1. ZnPbTe2 [P-6m2, no. 187]: PBE+D3(BJ) conventional cell volume 288.7 Å³, number of formula units Z 2